First-principles data

compound; case; theory; bilayer E_bind per unit area [J/m^2]
Sb2SSe2; sheet, two layers, parallel, Se over S; PET-OMAD-S+D3(BJ) (machine-learned potential); 0.634